Computed values

Task: estimate the r²SCAN result for tetragonal Al16Ni3Sc4 in P4/mmm, tetragonal.
Answer: cell volume (23 atoms) 374.0 Å³ and volume per atom 16.26 Å³

Q: What does MEAM (force field) give for monoclinic SiC in Cm, monoclinic?
A: The cell volume is 171.7 Å³ and the number of formula units Z is 8.

Task: estimate the HSE06 result for HgAl2Te4 in I-4.
Answer: cell volume (Z = 2) 460.0 Å³

Task: estimate the r²SCAN result for orthorhombic CrTi3C4 in Cmmm, orthorhombic.
Answer: cell volume (16 atoms) 156.3 Å³

Q: What does r²SCAN give for monoclinic TaScO4 in C2/m, monoclinic?
A: The cell volume (24 atoms) is 327.8 Å³.

Q: What does HISS give for tetragonal SnCuCa in P4/nmm, tetragonal?
A: The cell volume is 141.7 Å³ and the number of atoms in the cell is 6.

Task: estimate the rSCAN result for tetragonal AlCa2LiSe4 in I-4, tetragonal.
Answer: cell volume (16 atoms) 460.1 Å³

Q: What does vdW-DF-cx give for HfAgInSn in Pmmm?
A: The cell volume (4 atoms) is 81.20 Å³.

Task: estimate the EAM (force field) result for rhombohedral CuMo3WTa in R3m, rhombohedral.
Answer: cell volume (hexagonal axes, Z = 3) 290.6 Å³ and volume per atom 16.15 Å³

Q: What does r²SCAN give for orthorhombic Al3ZnSc2 in Pmm2, orthorhombic?
A: The cell volume is 107.7 Å³ and the number of atoms in the cell is 6.

Task: estimate the rev-vdW-DF2 result for monoclinic AcMgGeI in C2/m, monoclinic.
Answer: cell volume (16 atoms) 533.9 Å³ and volume per atom 33.37 Å³

Task: estimate the PBE result for orthorhombic Nb2N3 in Pnma, orthorhombic.
Answer: cell volume (Z = 4) 201.6 Å³ and volume per atom 10.08 Å³

Q: What does vdW-DF-cx give for olivine ZnTm2S4?
A: The cell volume is 634.5 Å³ and the number of formula units Z is 4.

Task: estimate the r²SCAN result for orthorhombic Pd3Rb2S4 in Fddd, orthorhombic.
Answer: cell volume 1797 Å³ and number of formula units Z 8

Task: estimate the PET-OMAD-S (machine-learned potential) result for Zn2SSe in P3m1.
Answer: cell volume 249.1 Å³ and number of formula units Z 3

Task: estimate the SevenNet-l3i5 (machine-learned potential) result for hexagonal GaCuHf in P-6m2, hexagonal.
Answer: cell volume (6 atoms) 98.48 Å³ and volume per atom 16.41 Å³